Q: What does HSEsol give for Ta2AuAl in P4/mmm?
A: The elastic constant C13 is 144.0 GPa, the elastic constant C33 is 289.9 GPa, the elastic constant C44 is 129.4 GPa, the Poisson's ratio (Hill average) is 0.313, the longitudinal speed of sound in a polycrystal is 4.582 km/s and the transverse speed of sound in a polycrystal is 2.391 km/s.

Task: estimate the DFT-PBEsol result for Mg3ZnSe4 in R-3m.
Answer: elastic constant C13 39.73 GPa, elastic constant C33 127.8 GPa, elastic constant C44 40.67 GPa, Poisson's ratio (Hill average) 0.252, longitudinal speed of sound in a polycrystal 5.095 km/s and transverse speed of sound in a polycrystal 2.934 km/s

Q: What does DFT-PBEsol give for Ga7P6As in R3m?
A: The elastic constant C13 is 38.81 GPa, the elastic constant C33 is 170.1 GPa, the elastic constant C44 is 45.73 GPa, the Poisson's ratio (Hill average) is 0.241, the Vickers hardness (empirical estimate) is 7.783 GPa and the longitudinal speed of sound in a polycrystal is 5.902 km/s.

Task: estimate the DFT-PBEsol result for Mo2Ag2CoAl3 in P4mm.
Answer: elastic constant C13 107.6 GPa, elastic constant C33 237.0 GPa, elastic constant C44 79.03 GPa, largest spin moment on one atom 1.408 μB and Poisson's ratio (Hill average) 0.319

Task: estimate the DFT-r2SCAN result for RbTlSn2Cl6 in R3 (remark: doubtful: it relaxed to a cell whose proportions differ from the given one's by over 8%).
Answer: elastic constant C13 4.99 GPa, elastic constant C33 9.28 GPa, elastic constant C44 2.53 GPa, Poisson's ratio (Hill average) 0.400, longitudinal speed of sound in a polycrystal 1.768 km/s and transverse speed of sound in a polycrystal 0.720 km/s

Task: estimate the DFT-PBEsol result for Be3CdZn2S6 in P3m1.
Answer: elastic constant C13 46.68 GPa, elastic constant C33 188.1 GPa, elastic constant C44 30.21 GPa, Poisson's ratio (Hill average) 0.297, longitudinal speed of sound in a polycrystal 5.959 km/s and transverse speed of sound in a polycrystal 3.200 km/s

Task: estimate the DFT-PBEsol result for HgZn3S2Se2 in P3m1.
Answer: elastic constant C13 43.36 GPa, elastic constant C33 122.3 GPa, elastic constant C44 22.09 GPa, Poisson's ratio (Hill average) 0.329, longitudinal speed of sound in a polycrystal 4.157 km/s and transverse speed of sound in a polycrystal 2.097 km/s

Q: What does DFT-PBEsol give for MgIrZn2 in P4/mmm?
A: The elastic constant C13 is 113.7 GPa, the elastic constant C33 is 181.3 GPa, the elastic constant C44 is 80.26 GPa, the Drude plasma energy (mean over directions) is 6.856 eV, the Drude plasma energy (in the basal plane) is 6.877 eV and the Drude plasma energy (along c) is 6.814 eV.

Q: What does DFT-r2SCAN give for K5AgO2Te in P4/mmm?
A: The elastic constant C13 is 15.42 GPa, the elastic constant C33 is 53.18 GPa, the elastic constant C44 is 7.59 GPa, the Poisson's ratio (Hill average) is 0.300, the longitudinal speed of sound in a polycrystal is 3.715 km/s and the transverse speed of sound in a polycrystal is 1.986 km/s.

Q: What does DFT (LDA) give for NaGeP in P3m1?
A: The elastic constant C13 is 18.04 GPa, the elastic constant C33 is 63.95 GPa, the elastic constant C44 is 17.01 GPa, the Poisson's ratio (Hill average) is 0.238, the longitudinal speed of sound in a polycrystal is 4.945 km/s and the transverse speed of sound in a polycrystal is 2.900 km/s.

Task: estimate the DFT-r2SCAN result for MgPbP2 in I-42d.
Answer: elastic constant C13 44.60 GPa, elastic constant C33 77.16 GPa, elastic constant C44 35.65 GPa, Poisson's ratio (Hill average) 0.300, longitudinal speed of sound in a polycrystal 4.381 km/s and transverse speed of sound in a polycrystal 2.340 km/s

Q: What does DFT-PBEsol give for WPtAl2 in P4/mmm?
A: The elastic constant C13 is 178.9 GPa, the elastic constant C33 is 269.0 GPa, the elastic constant C44 is 125.4 GPa, the Drude plasma energy (mean over directions) is 6.441 eV, the Drude plasma energy (in the basal plane) is 6.090 eV and the Drude plasma energy (along c) is 7.091 eV.

Q: What does DFT-PBEsol give for Y2PdCd in P4/mmm?
A: The elastic constant C13 is 63.23 GPa, the elastic constant C33 is 93.59 GPa, the elastic constant C44 is 35.11 GPa, the Drude plasma energy (mean over directions) is 4.335 eV, the Drude plasma energy (in the basal plane) is 4.494 eV and the Drude plasma energy (along c) is 3.998 eV.

Task: estimate the DFT-HSE06 result for SrAuP in P-6m2.
Answer: elastic constant C13 30.29 GPa, elastic constant C33 100.6 GPa, elastic constant C44 29.52 GPa, Poisson's ratio (Hill average) 0.267, longitudinal speed of sound in a polycrystal 3.998 km/s and transverse speed of sound in a polycrystal 2.255 km/s

Task: estimate the DFT-r2SCAN result for Fe9Co2Mn in P4/mmm.
Answer: elastic constant C13 143.9 GPa, elastic constant C33 244.2 GPa, elastic constant C44 121.0 GPa, largest spin moment on one atom 3.445 μB, Poisson's ratio (Hill average) 0.289 and longitudinal speed of sound in a polycrystal 6.078 km/s

Q: What does DFT-PBEsol give for Ti2Ir2Co2CdGa in P-4m2 (with the lattice vectors of Ti2Ir2Co2ZnGa)?
A: The elastic constant C13 is 261.7 GPa, the elastic constant C33 is 293.0 GPa, the elastic constant C44 is 127.2 GPa, the largest spin moment on one atom is 0.557 μB, the Poisson's ratio (Hill average) is 0.414 and the longitudinal speed of sound in a polycrystal is 5.193 km/s.